## ZnAu2O4 (I41/amd)
r2SCAN+U+rVV10 results
unit cell volume (Z = 4): 386.4 Å³

## elpasolite Cs2KScCl6 (Fm-3m)
DFT-r2SCAN results
unit-cell volume: 1301 Å³
number of atoms in the cell: 40

## LaCoBN (P4/nmm)
MACE-MPA-0 (machine-learned potential) results
unit-cell volume (8 atoms): 101.7 Å³
volume per atom: 12.71 Å³

## KMnOF3 (Pbam)
PBE+U results
conventional cell volume: 360.5 Å³
number of formula units Z: 4
volume per atom: 15.02 Å³

## MgZnSe4 (P21/c)
DFT-r2SCAN results
volume of the unit cell: 260.8 Å³
number of formula units Z: 2
volume per atom: 21.73 Å³

## Cu9In4 (P-43m)
DFT-PBEsol results
unit cell volume: 740.4 Å³
number of formula units Z: 4

## Li6Sb (R-3m)
DFT-r2SCAN results
cell volume V (hexagonal axes): 387.0 Å³
number of formula units Z: 3
volume per atom: 18.43 Å³

## BaI2 (P42/mnm)
DFT-HSE06 results
unit cell volume: 342.7 Å³
number of formula units Z: 2